Computed values

## polar orthorhombic hafnium oxide [Pca2_1], Ti-H pair (Ti(Hf)–H(i))
HSE results
transition level ε(2-/3-) measured from the VBM: 5.23 eV
transition level ε(2-/3-) measured down from the CBM: 0.85 eV

## disilicon dinitride oxide (Si2N2O) [Cmc2_1], F-H pair (F(O)–H(i))
r²SCAN results
remark: the host may rearrange around F_O–H_i(0)
transition level ε(2+/0) measured from the VBM: 1.23 eV
transition level ε(0/2-) measured from the VBM: 4.50 eV

## chalcopyrite-type CuPN2, N vacancy (V(N))
HSE results
transition level ε(0/-) measured from the VBM: 1.55 eV
transition level ε(0/-) measured down from the CBM: 1.74 eV

## ordered Mg0.75Hg0.25S [Pmn2_1], Hg-on-S antisite defect (Hg(S)), 2a site at (0, 0.84, 0.11)
r2SCAN with HSE06 band edges results
remark: further charges may be stable
transition level ε(2+/0) measured from the VBM: 1.93 eV
transition level ε(2+/0) measured down from the CBM: 1.29 eV
transition level ε(0/2-) measured from the VBM: 3.07 eV
transition level ε(0/2-) measured down from the CBM: 0.15 eV

## Sc2S3 [C2/m], Mn on Sc's site, site 2a at 0 0 0
HSE results
transition level ε(0/-) measured from the VBM: 1.12 eV
transition level ε(0/-) measured down from the CBM: 0.80 eV

## RbAgSe4 [P2_12_12_1], H at an interstitial site (H(i))
DD-RSH-CAM results
remark: further charges may be stable
transition level ε(+/-) measured from the VBM: 1.07 eV
transition level ε(+/-) measured down from the CBM: 1.23 eV

## CaZrV2O8 [I-4m2], H at an interstitial site (H(i))
HSE results
remark: further charges may be stable
transition level ε(+/0) measured from the VBM: 3.12 eV
transition level ε(+/0) measured down from the CBM: 0.86 eV

## LiTlS [P4/nmm], S on Tl's site
HSE results
transition level ε(+/-) measured from the VBM: 0.63 eV
transition level ε(+/-) measured down from the CBM: 0.87 eV

## aluminum thiophosphate (AlPS4) [P-42c], Mg substitutional on Al (Mg(Al))
r2SCAN+rVV10 with HSE06 band edges results
transition level ε(0/-) measured from the VBM: 1.19 eV
transition level ε(0/-) measured down from the CBM: 2.53 eV

## Ba3SrO4 [Cmmm], La on Ba's site, site 4f at 0.25 0.25 0.5
DD-RSH-CAM results
remark: further charges may be stable
transition level ε(+/0) measured from the VBM: 4.72 eV
transition level ε(+/0) measured down from the CBM: 0.00 eV

## WO3 [Pbcn], F on O's site, site 8d at 0.22 0.49 0.01
DD-RSH-CAM results
remark: further charges may be stable
transition level ε(+/0) measured from the VBM: 3.75 eV
transition level ε(+/0) measured down from the CBM: 0.00 eV

## tin(IV) sulfite (Sn(SO3)2) [P2_1/c], Cr substitutional on Sn (Cr(Sn))
r2SCAN with HSE06 band edges results
remark: further charges may be stable
transition level ε(0/-) measured from the VBM: 1.45 eV
transition level ε(0/-) measured down from the CBM: 2.93 eV

## K2MgH4 [I4/mmm], Mg-on-K antisite defect (Mg(K))
HSE results
transition level ε(+/0) measured from the VBM: 3.35 eV
transition level ε(+/0) measured down from the CBM: 1.16 eV
transition level ε(0/-) measured from the VBM: 3.47 eV
transition level ε(0/-) measured down from the CBM: 1.04 eV

## Ag2MgSnS4 [P-42m], Nd on Ag's site
HSE results
remark: further charges may be stable; 4f levels left out
transition level ε(2+/0) measured from the VBM: 0.90 eV
transition level ε(2+/0) measured down from the CBM: 0.70 eV

## BaSiO3 [P212121], Ba vacancy
HSE results
remark: further charges may be stable
transition level ε(0/-) measured from the VBM: 1.04 eV
transition level ε(0/-) measured down from the CBM: 5.35 eV
transition level ε(-/2-) measured from the VBM: 1.04 eV
transition level ε(-/2-) measured down from the CBM: 5.35 eV

## aluminum selenide (Al2Se3) [Cc], As substitutional on Se (As(Se)), 4a site at (0.16, 0.08, 0.38)
r2SCAN+rVV10 with HSE06 band edges results
transition level ε(+/0) measured from the VBM: 0.58 eV
transition level ε(+/0) measured down from the CBM: 2.38 eV
transition level ε(0/-) measured from the VBM: 0.97 eV
transition level ε(0/-) measured down from the CBM: 2.00 eV